DFT results

Within PBEsol, Ba$_{2}$Y$_{2}$Te$_{3}$SeH$_{2}$ in Fmmm, No. 69 is found to have a harmonic average of the effective mass of holes over crystal directions of 0.280 m_0 and an energy relative to the composition-weighted average of BaYSe$_{2}$H and BaYTe$_{2}$H in their P4/mmm forms of 9.888 meV/atom.

Within GLLB-SC, CaTiF6 in Fm-3m (+2% biaxial strain in the (001) plane, other dimensions held) (remark: doubtful) is found to have a harmonic average of the effective mass of holes over crystal directions of 7.490 m_0.

Au$_{2}$MgSiSe$_{2}$Te$_{2}$ in C2, No. 5 was studied in PBEsol+D3, where its harmonic average of the effective mass of holes over crystal directions equals 0.598 m_0.

Within r2SCAN+D4, Al$_{2}$GaPAs$_{2}$ in Imm2, No. 44 (shear strain of +2.25% between the [100] and [001] directions) is found to have a harmonic average of the effective mass of holes over crystal directions of 0.273 m_0, an E(ε) − E(0) of 2.150 meV/atom and a tangential stress of 1.407 GPa.

Within PBEsol, Pb$_{3}$CdSeTe$_{3}$ in Cm, No. 8 (biaxial ε$_{∥}$ = +3%, (001) plane) (remark: doubtful) is found to have a harmonic average of the effective mass of holes over crystal directions of 0.220 m_0.

Within r2SCAN+D3(BJ), C$_{26}$H$_{16}$O$_{2}$ in P2$_{1}$/c, No. 14 (at 1 gigapascals) is found to have a harmonic average of the effective mass of holes over crystal directions of 1.608 m_0.

CsRbThPbS$_{4}$ in P2/m, No. 10 was studied in r²SCAN, where its harmonic average of the effective mass of holes over crystal directions equals 0.687 m_0, its highest Γ-point phonon frequency of the simulation cell equals 288.6 1/cm and its energy relative to the composition-weighted average of Rb$_{2}$ThPbS$_{4}$ and Cs$_{2}$ThPbS$_{4}$ in their P2/m forms equals -5.353 meV/atom.

YSc$_{2}$GaN$_{4}$ in Pm, No. 6 was studied in LDA, where its harmonic average of the effective mass of holes over crystal directions equals 0.577 m_0.

Cd$_{6}$SSe$_{4}$Te in P3m1, No. 156 was studied in r²SCAN, where its harmonic average of the effective mass of holes over crystal directions equals 0.313 m_0.

Within r2SCAN+D3(BJ), In$_{3}$GaSe$_{3}$S in Cm, No. 8 (biaxially strained by +2% in the (100) plane, cell otherwise fixed) is found to have a harmonic average of the effective mass of holes over crystal directions of 0.240 m_0, an E(ε) − E(0) of 6.632 meV/atom and an average in-plane stress (tensile positive) of 1.924 GPa.

BaAg$_{2}$SiTeS$_{2}$Se in P1, No. 1 was studied in r²SCAN, where its harmonic average of the effective mass of holes over crystal directions equals 0.365 m_0.

lutetium tantalate in Cmcm, No. 63 was studied in PBEsol (remark: doubtful), where its harmonic average of the effective mass of holes over crystal directions equals 2.281 m_0.

Within PBEsol, HfSnO$_{4}$ in P$\bar{4}$m2, No. 115 (at 6 gigapascals) is found to have a harmonic average of the effective mass of holes over crystal directions of 1.513 m_0.

C$_{2}$H$_{2}$Cl$_{4}$ in P2$_{1}$/c, No. 14 was studied in rVV10 (remark: doubtful), where its harmonic average of the effective mass of holes over crystal directions equals 3.692 m_0.

Within AK13, CaCdF$_{4}$ in Pmmn, No. 59 (periodic 2/2 multilayer) (remark: doubtful) is found to have a harmonic average of the effective mass of holes over crystal directions of 3.188 m_0.

Within r²SCAN, ordered ZnS$_{0.6}$Te$_{0.4}$ in Imm2, No. 44 is found to have a harmonic average of the effective mass of holes over crystal directions of 0.395 m_0.

Within BEEF-vdW, Sr2ZnCdO2Se2 in Cm is found to have a harmonic average of the effective mass of holes over crystal directions of 0.441 m_0.

pyrite-type SiN$_{2}$ (biaxial ε$_{∥}$ = +2.4%, (001) plane) was studied in mBJ (remark: doubtful), where its harmonic average of the effective mass of holes over crystal directions equals 0.729 m_0.

Within PBEsol, Pb$_{2}$Zn$_{2}$S$_{3}$Te in Amm2, No. 38 (cell parameters taken from Pb$_{2}$Cd$_{2}$S$_{3}$Te) is found to have a harmonic average of the effective mass of holes over crystal directions of 0.645 m_0.

R-niobium pentoxide (biaxial ε$_{∥}$ = -1%, (010) plane) was studied in TASK, where its harmonic average of the effective mass of holes over crystal directions equals 1.961 m_0.

C2H7N3S2 in P-1 was studied in LDA (remark: doubtful), where its harmonic average of the effective mass of holes over crystal directions equals 3.517 m_0.

Within PBEsol, Al2PAs in Pmn21 is found to have a harmonic average of the effective mass of holes over crystal directions of 0.366 m_0, a modulus of rigidity (Hill average) of 40.88 GPa, a Young's modulus E in the Hill approximation of 104.7 GPa, a Poisson's ratio (Hill) of 0.280 and a H$_{V}$ (empirical estimate) of 6.173 GPa.

Within LDA, ordered PbSe$_{0.2}$Te$_{0.8}$ in C2/m, No. 12 (remark: doubtful) is found to have a harmonic average of the effective mass of holes over crystal directions of 0.095 m_0.

Within LDA, CsRbAu$_{2}$O$_{4}$ in Amm2, No. 38 is found to have a harmonic average of the effective mass of holes over crystal directions of 2.058 m_0.

Within LDA, Li$_{2}$TlBiBr$_{6}$ in R$\bar{3}$, No. 148 is found to have a harmonic average of the effective mass of holes over crystal directions of 0.543 m_0.

CSe2 in P42/mnm (at 1 GPa) was studied in rVV10 (remark: doubtful), where its harmonic average of the effective mass of holes over crystal directions equals 0.678 m_0.

Cs$_{2}$SnF$_{2}$Br$_{4}$ in C2/m, No. 12 was studied in r²SCAN (remark: doubtful), where its harmonic average of the effective mass of holes over crystal directions equals 1.319 m_0.

Mg2HgZn2Se5 in I-4m2 was studied in r2SCAN+D4+SOC, where its harmonic average of the effective mass of holes over crystal directions equals 0.391 m_0.

Within PBEsol, CsBaIrH$_{6}$ in F$\bar{4}$3m, No. 216 (remark: doubtful) is found to have a harmonic average of the effective mass of holes over crystal directions of 7.415 m_0.

Ga$_{2}$BP$_{3}$ in I$\bar{4}$m2, No. 119 was studied in LDA, where its harmonic average of the effective mass of holes over crystal directions equals 0.232 m_0.

InGaAlP$_{3}$ in Cmc2$_{1}$, No. 36 was studied in GAM, where its harmonic average of the effective mass of holes over crystal directions equals 0.374 m_0.

ordered Sn$_{0.8}$Ge$_{0.2}$Se in I4, No. 79 was studied in r²SCAN, where its harmonic average of the effective mass of holes over crystal directions equals 0.237 m_0.